| Compound | Space group | Method | Remark | Result |
|---|---|---|---|---|
| cubic ScVN$_{2}$ | Fd$\bar{3}$m, cubic | PBEsol | - | unit-cell volume (64 atoms) 612.5 Å³ |
| tetragonal Ni$_{2}$SO | P4/mmm, tetragonal | PBEsol | doubtful | unit-cell volume 43.05 Å³; number of formula units Z 1 |
| cubic Li$_{2}$RhGa | F$\bar{4}$3m, cubic | PBEsol | - | unit-cell volume 210.3 Å³; number of atoms in the cell 16; volume per atom 13.15 Å³ |
| tetragonal V$_{3}$Cr$_{2}$ | I4/mmm, tetragonal | r2SCAN | - | unit-cell volume (Z = 2) 126.4 Å³; volume per atom 12.64 Å³ |
| orthorhombic Y$_{2}$Au$_{2}$Ga | Cmmm, orthorhombic | r2SCAN+rVV10 | - | unit-cell volume (10 atoms) 218.7 Å³ |
| Cs2NaFeCl6 double perovskite | Fm-3m | PBE | - | unit-cell volume (40 atoms) 1166 Å³ |
| monoclinic C$_{4}$H$_{6}$O$_{3}$ | P2$_{1}$/c, monoclinic | r2SCAN+rVV10 | - | unit-cell volume 415.5 Å³; number of atoms in the cell 52 |
| hexagonal Mn$_{6}$IrPt | P$\bar{6}$m2, hexagonal | MACE-MPA-0 (machine-learned potential) | - | unit-cell volume 96.99 Å³; number of atoms in the cell 8 |
| CoNi2Ag3Pt6 | Pm | EAM (force field) | - | unit-cell volume (Z = 1) 169.9 Å³ |
| ThCr2Si2-type SrCo$_{2}$Si$_{2}$ | - | r2SCAN | - | unit-cell volume 165.3 Å³; number of atoms in the cell 10 |
| YbNiSi2 | Cmcm | r2SCAN | - | unit-cell volume (16 atoms) 255.8 Å³; volume per atom 15.99 Å³ |
| trigonal Zn$_{2}$GaSbSe$_{2}$ | P$\bar{3}$m1, trigonal | r2SCAN+D4 | - | unit-cell volume (Z = 2) 302.6 Å³; volume per atom 25.22 Å³ |
| rhombohedral Rb$_{2}$CaSn$_{3}$O$_{8}$ | R$\bar{3}$m, rhombohedral | r2SCAN | - | unit-cell volume (hexagonal axes) 727.4 Å³; number of atoms in the cell 42; volume per atom 17.32 Å³ |
| rhombohedral Bi$_{2}$ScTe$_{3}$Cl$_{3}$ | R$\bar{3}$, rhombohedral | r2SCAN+rVV10 | - | unit-cell volume (hexagonal axes) 1731 Å³; number of formula units Z 6 |
| orthorhombic Nb$_{2}$Re | Fmmm, orthorhombic | r2SCAN | - | unit-cell volume (12 atoms) 200.7 Å³; volume per atom 16.73 Å³ |
| monoclinic In$_{3}$As$_{2}$Sb | Pm, monoclinic | r2SCAN | - | unit-cell volume (12 atoms) 368.1 Å³ |